formula; symmetry; case; method; result
In6Se5S; Cm; 2D form, N = 2 layers; PET-OMat-S+D3(BJ) (machine-learned potential); cleavage energy 0.32 J/m²
Sr2NbO3N; Imm2; -; r2SCAN+rVV10; "density 5.29 g/cm³; cohesive energy 6.15 eV/atom"
BaZnSbH; P3m1; -; r2SCAN with independent particles and r2SCAN's gap; "electronic permittivity by independent particles 10.32; spread of the onset of absorption between polarisations 0.28 eV"
In3W; Fm-3m; -; GGA-PBEsol; "density of states within about 0.4 eV of the Fermi level 1.040 states/eV per atom; highest zone-centre vibration of the computed cell 125.7 cm⁻¹"